r²SCAN+rVV10 run on BaPdScTe3 (barium palladium scandium telluride) in P2_1/m finished: ΔE_hull = 58 meV/atom, atomization energy per atom = 4.42 eV atom⁻¹, Fermi-level density of states = 0.31 per eV per atom, bare electronic specific heat coefficient γ = 4.44 mJ/(mol K²), crystallographic density Dx = 6.11 g/cm³, SOC-corrected formation energy = -1.351 eV atom⁻¹